Computed values

| formula | symmetry | method | result |
|---|---|---|---|
| monoclinic CoFe | P21/m | GGA-PBE | cell volume 45.85 Å³; number of formula units Z 2 |
| RaMn4FeGe2Sb | P4/mmm | r²SCAN | cell volume (18 atoms) 370.1 Å³ |
| orthorhombic InGaBP3 | Imm2 | GGA-PBEsol | cell volume 221.4 Å³; number of formula units Z 2 |
| rhombohedral CdSnSSe | R3m | GGA-PBEsol | cell volume (hexagonal axes, 12 atoms) 277.2 Å³ |
| orthorhombic CGeSi3 | Imm2 | GFN1-xTB (tight binding) | cell volume (20 atoms) 344.9 Å³; volume per atom 17.24 Å³ |
| monoclinic AgSbO2 | C2/c | r²SCAN+D4 | cell volume 254.8 Å³; number of formula units Z 4 |
| orthorhombic MgCdHg2Se4 | Pmm2 | GGA-PBE | cell volume 235.6 Å³; number of formula units Z 1; volume per atom 29.46 Å³ |
| rhombohedral InGaAl3As5 | R3m | PET-MAD-S 1.6 (machine-learned potential) | cell volume (hexagonal axes) 718.7 Å³; number of formula units Z 3 |
| MoSi2-type Ti2Zn | - | r²SCAN | cell volume 96.44 Å³; number of atoms in the cell 6 |
| monoclinic NaTl2InBr4 | P2/m | GGA-PBEsol | cell volume (8 atoms) 263.2 Å³ |
| orthorhombic MoNbS4 | Pmmn | rVV10 | cell volume (12 atoms) 231.8 Å³ |
| orthorhombic LaBC7 | Cmcm | r²SCAN | cell volume (36 atoms) 421.9 Å³; volume per atom 11.72 Å³ |
| orthorhombic TaW3 | Cmcm | GGA-PBEsol | cell volume 257.3 Å³; number of atoms in the cell 16; volume per atom 16.08 Å³ |
| Ca3MoN4 | Pmn21 | HSE | cell volume 261.8 Å³; number of atoms in the cell 16; volume per atom 16.36 Å³ |
| trigonal RbCoFe3O7 | P3 | r²SCAN+U | cell volume 158.5 Å³; number of formula units Z 1; volume per atom 13.21 Å³ |
| trigonal GaAl2N3 | P3m1 | rSCAN | cell volume 64.27 Å³; number of atoms in the cell 6 |
| h-TiAl2 | - | rMS-RPBEl | cell volume (Z = 4) 192.6 Å³ |
| tetragonal InGa2N3 | I-4m2 | GFN1-xTB (tight binding) | cell volume 170.2 Å³; number of formula units Z 2; volume per atom 14.19 Å³ |
| 3R-tantalum disulphide | R3m | rVV10 | cell volume (hexagonal axes, 9 atoms) 180.0 Å³; volume per atom 20.00 Å³ |
| tetragonal RbAgTe | P4/nmm | HSE06+D3 | cell volume (Z = 2) 181.6 Å³ |
| tetragonal KMnVO4 | I-4 | r²SCAN+U | cell volume 242.1 Å³; number of formula units Z 2 |
| rhombohedral B2PSb | R3m | DFT-LDA | cell volume (hexagonal axes, Z = 6) 344.5 Å³ |
| monoclinic KCu4AsS4 | P21 | GGA-PBE | cell volume 400.4 Å³; number of formula units Z 2; volume per atom 20.02 Å³ |
| tetragonal GdIrSi3 | I4mm | optB86b-vdW+U | cell volume 173.2 Å³; number of formula units Z 2 |